DFT results

* monoclinic CuNi$_{4}$O$_{5}$ (space group C2/m): r2SCAN+U volume of the unit cell (20 atoms) 184.2 Å³, volume per atom 9.210 Å³
* SrIrO6I (space group P312): BLYP volume of the unit cell 144.7 Å³, number of formula units Z 1